{"formula": "HgZn2Te3", "sg": "Cc", "case": "pair: Hg Zn", "xc": "PET-MAD scaled to r²SCAN, in a cluster expansion on structures that the potential relaxed and DFT didn't", "order–disorder transition temperature from an MLIP-based cluster expansion scaled to DFT [K]": 110, "temperature at which the structure becomes fully disordered in a machine-learning potential's cluster expansion, rescaled to DFT [K]": 110, "fractional antisite occupancy at 1000 K from a cluster expansion fitted to a machine-learning interatomic potential and scaled to DFT [%]": 66.7, "chemical ordering energy from a cluster expansion fitted to a machine-learning potential and rescaled to DFT [meV/atom]": 5}